Calculated properties

Zn4SSeTe2 (Amm2)
functional: PET-MAD-S 1.6+D3(BJ) (machine-learned potential)
unit cell volume (32 atoms): 776.3 Å³

ZnIn₂SnAs₄ (I4̄)
functional: r2SCAN+rVV10
unit cell volume: 424.2 Å³
number of atoms in the cell: 16

lithium zinc germanate (Pc)
functional: DFT (r2SCAN)
unit cell volume: 172.5 Å³
number of atoms in the cell: 16

La₂Rh₃PdAs₄ (P4̄m2)
functional: DFT (r2SCAN)
unit cell volume (Z = 1): 188.9 Å³

B₂NSb (R3m)
functional: DFT (PBEsol)
unit cell volume (hexagonal axes, 12 atoms): 142.2 Å³
volume per atom: 11.85 Å³

CoWMo₆ (C2/m)
functional: EAM (force field)
remark: not the ground state
unit cell volume (Z = 2): 246.2 Å³

Cu2ZnGeS3Te (P1)
functional: DFT (r2SCAN)
unit cell volume: 328.1 Å³
number of formula units Z: 2

ZnSnO₂ (Pm)
functional: SevenNet-0 (machine-learned potential)
unit cell volume (4 atoms): 62.95 Å³

LaAl (Cmcm)
functional: optB88-vdW
unit cell volume (16 atoms): 423.0 Å³

InGa₂N₃ (Cm)
functional: DFT (PBEsol)
unit cell volume (24 atoms): 303.8 Å³
volume per atom: 12.66 Å³

lanthanum disilicate (C2/m)
functional: DFT (r2SCAN)
unit cell volume: 580.4 Å³
number of atoms in the cell: 44

CuAuCdGeTe4 (I-4)
functional: hybrid DFT (HSE06)
unit cell volume (Z = 2): 481.7 Å³
volume per atom: 30.11 Å³

C₂H₂KN₅O₂ (P2₁/c)
functional: r2SCAN+rVV10
unit cell volume: 571.7 Å³
number of atoms in the cell: 48

MgCdSSe (P4/mmm)
functional: DFT (r2SCAN)
unit cell volume (4 atoms): 82.43 Å³

PuRh₂Si₂ (I4/mmm)
functional: DFT (r2SCAN)
remark: not the ground state
unit cell volume: 165.0 Å³
number of formula units Z: 2
volume per atom: 16.50 Å³

Ga₅P₂As₂Sb (I4̄m2)
functional: PET-OMAD-S+D3(BJ) (machine-learned potential)
unit cell volume: 439.4 Å³
number of formula units Z: 2